Formula	Space group	Case	Theory	Result
O1 Rb2 S2 Zn2	C2/m	-	r²SCAN	Bader volume averaged over Rb sites 25.9 Å^3; Bader volume averaged over Zn sites 12.6 Å^3; Bader volume averaged over O sites 16.1 Å^3; Bader volume averaged over S sites 30.5 Å^3
As1 Bi3 Ce2 Li6	Cm	-	PET-OMat-S (machine-learned potential)	volume 22.8 A^3/atom
Br2 I4 Na1 Rb2 Rh1	C2/m	-	r²SCAN	formation energy per atom -1.33 eV atom⁻¹
Mg2GeSiN4	Pmn21	V on Si's site	the study of a defect (r2SCAN, against HSE06's band edges)	defect formation energy E_f (EF at midgap, most favorable chemical potentials) 0.62 eV